With HSE06 hybrid DFT, we obtain for Ga2AlInPAs3 [Pm] (1 + 1 superlattice) a mean Al–neighbor distance (4 nearest neighbors) of 2.437 Å and a mean In–neighbor distance (4 nearest neighbors) of 2.588 Å.

Calculations on ZnAlGaSe2S2 [P222] with DFT (PBEsol) yield a mean Al–neighbor distance (4 nearest neighbors) of 2.344 Å.